Calculations on LaBi3Mo4N12 (C2) with HSE06 yield a unit cell volume (40 atoms) of 662.8 Å³ and a volume per atom of 16.57 Å³.
With SevenNet-0 (machine-learned potential), we obtain for Cs$_{2}$GeS$_{4}$SnSr (Cm) a unit cell volume (Z = 2) of 587.2 Å³.
Calculations on GePb$_{2}$ (I$\bar{4}$m2) with PBE yield a volume of the unit cell of 442.3 Å³ and a number of formula units Z of 4.
Calculations on Pb$_{4}$Se$_{3}$Te (Pm$\bar{3}$m) with PBEsol yield a unit cell volume of 236.2 Å³, a number of formula units Z of 1 and a volume per atom of 29.53 Å³.
Calculations on Bi$_{2}$MnO$_{8}$Sb (Cmmm) with r2SCAN+U yield a unit cell volume of 314.6 Å³ and a number of atoms in the cell of 24.
With PBEsol, we obtain for W4RuNi (R-3m) a unit cell volume (hexagonal axes, 18 atoms) of 296.9 Å³ and a volume per atom of 16.50 Å³.
With r2SCAN, we obtain for antiperovskite Ca3PbO (Pm-3m) a unit cell volume of 113.1 Å³, a number of atoms in the cell of 5 and a volume per atom of 22.63 Å³.
Calculations on C15 Al$_{2}$Sc (Fd$\bar{3}$m) with PBEsol yield a unit cell volume of 426.9 Å³ and a number of atoms in the cell of 24.
With r2SCAN+rVV10, we obtain for LaP$_{3}$Zn$_{3}$ (Pnma) a unit cell volume of 540.1 Å³ and a number of atoms in the cell of 28.
With PBEsol, we obtain for PtSi$_{2}$Ti (Pmmm) a cell volume V of 55.69 Å³ and a number of formula units Z of 1.
Calculations on As$_{3}$GaIn$_{2}$ (I4/mmm) with r2SCAN yield a unit-cell volume (Z = 2) of 260.7 Å³.
With PBEsol, we obtain for Ba2CuO2F2 (I4/mmm) a unit cell volume of 218.3 Å³ and a number of formula units Z of 2.